La2Co4ZnGe3 (lanthanum cobalt zinc germanide) (P-4m2, no. 115); MACE-MPA-0 (machine-learned potential); unit cell volume (10 atoms): 169.5 Å³
Ti-Rh compound Ti2Rh (I4/mmm, no. 139); r²SCAN; unit cell volume: 91.20 Å³; number of atoms in the cell: 6; volume per atom: 15.20 Å³
ZnNiF6 (zinc nickel fluoride) (R-3, no. 148); r2SCAN+rVV10; unit cell volume (hexagonal axes): 257.0 Å³; number of formula units Z: 3
Pt-Fe-Co-Ni compound PtFeCo3Ni3 (P4mm, no. 99); r2SCAN+rVV10; unit cell volume: 90.98 Å³; number of atoms in the cell: 8; volume per atom: 11.37 Å³
Tl4SnTe3 (thallium tin telluride) (R-3m, no. 166); r2SCAN+rVV10; unit cell volume (hexagonal axes): 811.7 Å³; number of atoms in the cell: 24
BaCdO2 (barium cadmium oxide) (R-3m, no. 166); PET-OMAD-S (machine-learned potential); unit cell volume (hexagonal axes): 195.5 Å³; number of atoms in the cell: 12; volume per atom: 16.29 Å³
GaBaPO (P3m1, no. 156); PBEsol+D3; unit cell volume (Z = 1): 85.71 Å³
Nb-Pb compound Nb5Pb (Cmmm, no. 65); PET-MAD-S 1.6 (machine-learned potential); unit cell volume: 227.9 Å³; number of atoms in the cell: 12
Fr2Tl3I5 (francium thallium iodide) (C2/m, no. 12); r²SCAN; unit cell volume: 1033 Å³; number of formula units Z: 2; volume per atom: 51.64 Å³
Rh2Si (Pnma); PET-OMATPES (a learned potential that was trained on r2SCAN), at its own relaxed structure and not DFT's; unit cell volume: 157.9 Å³; number of formula units Z: 4; volume per atom: 13.16 Å³
Be3CdS3Se (Pmm2, no. 25); r2SCAN+D3(BJ); unit cell volume (Z = 1): 137.6 Å³
Rb2MgThSe4 (P2/m); PBEsol; unit cell volume: 238.7 Å³; number of atoms in the cell: 8
AlTlPAs (P3m1, no. 156); PBEsol; unit cell volume (Z = 1): 99.30 Å³; volume per atom: 24.82 Å³
Rb3La2P3 (rubidium lanthanum phosphide) (R-3m, no. 166); PET-OMAD-S (machine-learned potential); unit cell volume (hexagonal axes, Z = 3): 1055 Å³; volume per atom: 43.95 Å³
La5Ti4N10 (lanthanum titanium nitride) (I4/mmm, no. 139); r²SCAN; unit cell volume (Z = 2): 553.3 Å³
V4TeSe (Imma, no. 74); rVV10; unit cell volume: 429.5 Å³; number of formula units Z: 4; volume per atom: 17.89 Å³
TiMo3 (Cmmm); AM05; unit cell volume (Z = 2): 122.5 Å³
GaAl2AsP2 (I-4m2, no. 119); PBEsol; unit cell volume (Z = 2): 253.4 Å³
GeTa2O6 (C2/c, no. 15); PBEsol; unit cell volume: 457.6 Å³; number of formula units Z: 4
L12 Au3Ni (Pm-3m, no. 221); WC; unit cell volume: 62.17 Å³; number of atoms in the cell: 4; volume per atom: 15.54 Å³
Hg3V2O8 (mercury vanadium oxide) (P4_332, no. 212); r2SCAN+U; unit cell volume: 731.1 Å³; number of atoms in the cell: 52
IrCu (P4/nmm); TM; unit cell volume (4 atoms): 51.19 Å³
Zr-Co-Sn compound Zr2CoSn4 (Cmcm, no. 63); PBE; unit cell volume (Z = 4): 598.1 Å³
ZnAlF5 (zinc aluminum fluoride) (C2/c, no. 15); r²SCAN; unit cell volume (Z = 4): 315.3 Å³